DFT results

[r2SCAN meta-GGA] Cs4K2CuSi2O8 in #136: ω_max = 952 cm-1, mean vibrational frequency = 306 cm-1, Debye temperature θ_D from the average phonon frequency = 587 K, largest phonon band gap = 209 cm-1, zero-point vibrational energy (ZPVE) = 56.9 meV per atom, c_v at 298 K = 0.395 kJ/(kg K)
[r2SCAN meta-GGA] weberite-type Dy3TaO7 in #20: ω_max = 893 cm-1, maximum longitudinal phonon frequency at the Gamma point = 893 cm-1, mean vibrational frequency = 326 cm-1, Debye temperature θ_D from the average phonon frequency = 626 K, largest phonon band gap = 51 cm-1, zero-point vibrational energy (ZPVE) = 60.7 meV per atom
[r2SCAN+U] Y2MnPdO6 in P21/c: ω_max = 602 cm-1, maximum longitudinal phonon frequency at the Gamma point = 602 cm-1, mean vibrational frequency = 328 cm-1, Debye temperature θ_D from the average phonon frequency = 630 K, largest phonon band gap = 0 cm-1, zero-point vibrational energy (ZPVE) = 61.1 meV per atom
[r2SCAN+rVV10] BaAu2SnS4 in #20: ω_max = 355 cm-1, maximum longitudinal phonon frequency at the Gamma point = 353 cm-1, mean vibrational frequency = 170 cm-1, Debye temperature θ_D from the average phonon frequency = 326 K, largest phonon band gap = 82 cm-1, zero-point vibrational energy (ZPVE) = 31.6 meV per atom
[r2SCAN meta-GGA] Sr2C3 in #43: ω_max = 1755 cm-1, maximum longitudinal phonon frequency at the Gamma point = 1755 cm-1, mean vibrational frequency = 412 cm-1, Debye temperature θ_D from the average phonon frequency = 790 K, largest phonon band gap = 508 cm-1, zero-point vibrational energy (ZPVE) = 76.6 meV per atom
[r2SCAN meta-GGA] KTe3O6F in #148: ω_max = 758 cm-1, maximum longitudinal phonon frequency at the Gamma point = 752 cm-1, mean vibrational frequency = 298 cm-1, Debye temperature θ_D from the average phonon frequency = 571 K, largest phonon band gap = 104 cm-1, zero-point vibrational energy (ZPVE) = 55.4 meV per atom
[r2SCAN+U] LiInMo3O8 in #156: ω_max = 843 cm-1, maximum longitudinal phonon frequency at the Gamma point = 843 cm-1, mean vibrational frequency = 412 cm-1, Debye temperature θ_D from the average phonon frequency = 790 K, largest phonon band gap = 51 cm-1, zero-point vibrational energy (ZPVE) = 76.6 meV per atom
[r2SCAN meta-GGA] Ca3Ag(CO3)4 in C2 (remark: has imaginary modes; may be too low, without LO-TO splitting): ω_max = 1554 cm-1
[r2SCAN meta-GGA] yttrium dititanate in #12: ω_max = 932 cm-1, maximum longitudinal phonon frequency at the Gamma point = 931 cm-1, mean vibrational frequency = 364 cm-1, Debye temperature θ_D from the average phonon frequency = 698 K, largest phonon band gap = 43 cm-1, zero-point vibrational energy (ZPVE) = 67.7 meV per atom
[r2SCAN meta-GGA] D022 vanadium trialuminide (remark: may be too low, without LO-TO splitting): ω_max = 440 cm-1
[r2SCAN+rVV10] Cs3ZnCl5 in #140: ω_max = 310 cm-1, maximum longitudinal phonon frequency at the Gamma point = 310 cm-1, mean vibrational frequency = 113 cm-1, Debye temperature θ_D from the average phonon frequency = 217 K, largest phonon band gap = 136 cm-1, zero-point vibrational energy (ZPVE) = 21.1 meV per atom
[r2SCAN meta-GGA] Cu2MnSiS4 in #121: ω_max = 526 cm-1, maximum longitudinal phonon frequency at the Gamma point = 524 cm-1, mean vibrational frequency = 235 cm-1, Debye temperature θ_D from the average phonon frequency = 452 K, largest phonon band gap = 98 cm-1, zero-point vibrational energy (ZPVE) = 43.8 meV per atom